Al₄NP₃ in R3m, rhombohedral by DFT (PBE) => cell volume (hexagonal axes) 435.7 Å³, number of atoms in the cell 24, volume per atom 18.16 Å³